Computed values

1. CaAg2Te2 in P-3m1: a search for surface states (r²SCAN+rVV10) theoretical extension of empty surface states into the gap from the conduction band edge 0.02 eV, theoretical in-gap extent of occupied surface states above the bulk VBM 0.00 eV, theoretical part of the energy gap E$_{g}$ taken up by surface states 0.02 eV